Computed values

At the r²SCAN and r²SCAN+rVV10 level, PdO2 [P-3m1] shows an εs of 13.7.